Mn₄Fe₂GeSi (P4̄m2, #115), -3.6% (001) biaxial strain / PBEsol+DMFT / maximum long-time d-shell magnetic moment in the paramagnetic phase 2.374 μ_B / largest instantaneous d-shell moment m_inst 2.798 μ_B